First-principles data

tetragonal Hf₃Ge₂ (space group P4/mbm, No. 127) / r²SCAN / unit cell volume (10 atoms): 187.4 Å³
tetragonal Ca₄Hf₃O₁₀ (space group I4/mmm, No. 139) / PBEsol / unit cell volume (Z = 2): 462.4 Å³
hexagonal LiCa₂AsSe (space group P6₃/mmc, No. 194) / r²SCAN+rVV10 / unit cell volume (Z = 2): 226.5 Å³
Ta2Si (space group I4/mcm) / vdW-DF3-opt1 / unit cell volume (Z = 4): 191.8 Å³
KLuSe2 (space group R-3m) / PBE / unit cell volume (hexagonal axes, Z = 3): 341.5 Å³ / volume per atom: 28.46 Å³
triclinic Sr₂La₂MoO₈ (space group P-1, No. 2) / r²SCAN / unit cell volume: 188.1 Å³ / number of formula units Z: 1 / volume per atom: 14.47 Å³
tetragonal Th₂Zn (space group I4/mcm, No. 140) / PBE / unit cell volume (Z = 4): 324.5 Å³
orthorhombic SnGe₂O₆ (space group C222, No. 21) / PBE / unit cell volume: 338.0 Å³ / number of formula units Z: 2 / volume per atom: 18.78 Å³